We ran r2SCAN+rVV10 with HSE06 band edges on trigonal MgAl$_{2}$C$_{2}$(0001) contacted by tetragonal NbP(101) (remark: this method failed a lab check: a barrier's change between two metals on one substrate) and found that its n-type barrier height is 1.52 eV and its p-type barrier height is 1.01 eV. When hexagonal BN(0001) contacted by cubic Yb(111) is calculated with r2SCAN+rVV10 with HSE06 band edges (remark: this method failed a lab check: a barrier's change between two metals on one substrate), the n-type barrier height is 1.07 eV and the p-type barrier height is 4.45 eV. We ran r2SCAN with HSE06 band edges on the C$_{49}$-TiSi$_{2}$/Si(110) interface and found that its n-type barrier height is 0.428 eV and its p-type barrier height is 0.691 eV. When t-HfO$_{2}$(001) contacted by β-Ta$_{2}$N(10-10) is calculated with r2SCAN+rVV10 with HSE06 band edges (remark: this method failed a lab check: a barrier's change between two metals on one substrate), the n-type barrier height is 2.03 eV and the p-type barrier height is 4.28 eV. When the CaSn$_{3}$/Ge(100) interface is calculated with r2SCAN with HSE06 band edges (remark: this method failed its lab check), the n-type barrier height is 0.36 eV and the p-type barrier height is 0.29 eV. We ran r2SCAN+rVV10 with HSE06 band edges on Fm-3m NbN(100) on Fm-3m LiBr(100) (remark: this method failed a lab check: a barrier's change between two metals on one substrate) and found that its n-type barrier height is 2.32 eV and its p-type barrier height is 3.82 eV. When triclinic In$_{4}$Sn$_{3}$O$_{12}$(001) contacted by face-centered cubic Rh(111) is calculated with r2SCAN+rVV10 with HSE06 band edges (remark: this method failed a lab check: a barrier's change between two metals on one substrate), the n-type barrier height is -0.10 eV and the p-type barrier height is 2.88 eV. We ran r2SCAN+rVV10 with HSE06 band edges on orthorhombic ThSe$_{2}$(100) contacted by face-centered cubic Pt(100) (remark: this method failed a lab check: a barrier's change between two metals on one substrate) and found that its n-type barrier height is 0.473 eV and its p-type barrier height is 0.578 eV. We ran r2SCAN+rVV10 with HSE06 band edges on Pd(111) on BeO(11−20) (wurtzite structure) and found that its n-type barrier height is 5.62 eV. When Fm-3m Rh(111) on P-3m1 SrMg2N2(0001) is calculated with r2SCAN+rVV10 with HSE06 band edges (remark: this method failed a lab check: a barrier's change between two metals on one substrate), the n-type barrier height is 2.07 eV and the p-type barrier height is 0.88 eV. When cubic TiNiSn(110) contacted by orthorhombic Ru$_{2}$Si(010) is calculated with r2SCAN+rVV10 with HSE06 band edges (remark: this method failed a lab check: a barrier's change between two metals on one substrate), the n-type barrier height is 0.02 eV and the p-type barrier height is 0.57 eV. When the TiAl/GaSb(110) interface is calculated with r2SCAN with HSE06 band edges (remark: this method failed a lab check: a barrier's change between two contacts on one III–V crystal; this method failed a lab check: a barrier's change between two nitrides or other such compounds on Si or Ge), the n-type barrier height is 0.32 eV and the p-type barrier height is 0.22 eV. When orthorhombic BaB$_{2}$Se$_{6}$(001) contacted by orthorhombic YGe(010) is calculated with r2SCAN+rVV10 with HSE06 band edges (remark: this method failed a lab check: a barrier's change between two metals on one substrate), the n-type barrier height is 0.66 eV and the p-type barrier height is 1.93 eV. When the NbSi$_{2}$/SiGe(100) interface is calculated with r2SCAN with HSE06 band edges, the n-type barrier height is 0.70 eV and the p-type barrier height is 0.34 eV. When the LaZn/AlN(0001) interface is calculated with r2SCAN with HSE06 band edges (remark: this method failed its lab check), the n-type barrier height is 2.59 eV and the p-type barrier height is 3.02 eV. We ran r2SCAN with HSE06 band edges on Pt2Ga3 on Ge(001) (remark: this method failed its lab check) and found that its n-type barrier height is 0.74 eV and its p-type barrier height is -0.09 eV. When monoclinic MgV$_{2}$O$_{6}$(001) contacted by face-centered cubic Ag(110) is calculated with r2SCAN+rVV10 with HSE06 band edges (remark: this method failed a lab check: a barrier's change between two metals on one substrate), the n-type barrier height is 0.612 eV and the p-type barrier height is 3.37 eV. When Fe(110) in contact with β-YF3-type YF$_{3}$(010) is calculated with r2SCAN+rVV10 with HSE06 band edges, the n-type barrier height is 3.45 eV. We ran r2SCAN+rVV10 with HSE06 band edges on tetragonal InGaSb$_{2}$(001) [zincblende (100)] contacted by tetragonal ZrAl$_{3}$(001) (remark: this method failed a lab check: a barrier's change between two metals on one substrate) and found that its n-type barrier height is 0.127 eV and its p-type barrier height is -0.0149 eV. We ran r2SCAN with HSE06 band edges on Pb on AlGaAs2(001) (remark: this method failed a lab check: a barrier's change between two contacts on one III–V crystal; this method failed a lab check: a barrier's change between two nitrides or other such compounds on Si or Ge) and found that its n-type barrier height is 1.31 eV and its p-type barrier height is 0.43 eV. When Li on InGaP2(110) is calculated with r2SCAN with HSE06 band edges (remark: this method failed a lab check: a barrier's change between two contacts on one III–V crystal; this method failed a lab check: a barrier's change between two nitrides or other such compounds on Si or Ge), the n-type barrier height is -0.16 eV and the p-type barrier height is 1.89 eV. When orthorhombic PdP$_{2}$O$_{6}$(210) contacted by tetragonal Co$_{2}$B(101) is calculated with r2SCAN+rVV10 with HSE06 band edges (remark: this method failed a lab check: a barrier's change between two metals on one substrate), the n-type barrier height is 3.06 eV and the p-type barrier height is 0.90 eV. When Ni(001) in contact with fluorite-type BaF$_{2}$(110) is calculated with r2SCAN+rVV10 with HSE06 band edges, the n-type barrier height is 3.59 eV. We ran r2SCAN+rVV10 with HSE06 band edges on cubic InP(100) contacted by tetragonal TiGa$_{3}$(001) (remark: this method failed a lab check: a barrier's change between two metals on one substrate) and found that its n-type barrier height is 0.67 eV and its p-type barrier height is 0.71 eV.